DFT results

Sr3GaN3 (P63/m) by r²SCAN + spin-orbit coupling (remark: The undoped crystal's own electrons and holes change the coefficient by 10 μV/K or more up to 10¹⁹ per cm³ at 900 K, and the second set's often at heavier doping and lower temperature too. Those values, of which some even have their sign reversed, hang on the gap, and on giving electrons and holes the same relaxation time. r2SCAN usually makes a gap too narrow. HSE06 gives these bands a gap of 1.43 eV) -> thermoelectric power of the undoped crystal at 600 K -571 μV K⁻¹, thermoelectric power of the undoped crystal at 900 K -392 μV K⁻¹
YCdIn (P63mc) by r2SCAN -> Im ε_inter at ħω = 3 eV 16, Im ε_inter at ħω = 5 eV 6.6